Computed values

GGA-PBEsol run on B2MgN6Zn5 [I4/mmm] finished: volume of the conventional unit cell = 287.7 Å³, number of formula units Z = 2
DFT-LDA run on CuGaZn3 [Cmcm] finished: volume of the conventional unit cell (20 atoms) = 273.9 Å³
GGA-PBEsol run on CrNTi [P4/nmm] finished: volume of the conventional unit cell (Z = 2) = 60.65 Å³
MS2 run on D022 Al3Ta finished: volume of the conventional unit cell = 124.6 Å³, number of atoms in the cell = 8, volume per atom = 15.57 Å³